{"formula": "amorphous P0.9Nb0.1O2.5–1L-MoSe2 interface", "xc": "dielectric-dependent PBE0", "remark": "a learned potential made the glass; this method failed its lab check", "theoretical E_g (insulator) [eV]": 8.629}
{"formula": "amorphous GeMgO3 on GaN", "xc": "dielectric-dependent PBE0", "remark": "a learned potential made the glass", "theoretical E_g (insulator) [eV]": 5.927}